DFT results

Compound	Case	Functional	H2O adsorption energy (RPBE) [eV]	NH3 adsorption energy (RPBE) [eV]	ΔE_H2O* − ΔE_NH3* calculated with RPBE [eV]
niccolite (NiAs)	(10-10) surface plane, slab: large	RPBE	-0.04	-0.17	0.126